{"formula": "InPt₂Pd₂", "sg": "No. 15", "xc": "r2SCAN meta-GGA", "ΔE_hull [meV per atom]": 50, "atomization energy per atom [eV/atom]": 4.74, "DOS at EF [per eV per atom]": 0.61, "γ_band [mJ/(mol K²)]": 7.15, "ρ [g/cc]": 14.97, "SOC-corrected formation energy [eV/atom]": -0.334}
{"formula": "In₂Ag₂La₃", "sg": "No. 12", "xc": "r2SCAN meta-GGA", "ΔE_hull [meV per atom]": 40, "atomization energy per atom [eV/atom]": 3.66, "DOS at EF [per eV per atom]": 0.62, "γ_band [mJ/(mol K²)]": 10.15, "ρ [g/cc]": 6.90}